DFT results

Crystal	Method	Work of separation [J/m²]	Shortest distance across [Å]	Interface dipole [eV]
film of HoAuSn(100) on SnO2(110), lattice match 3	r²SCAN+rVV10	1.92	2.15	-1.91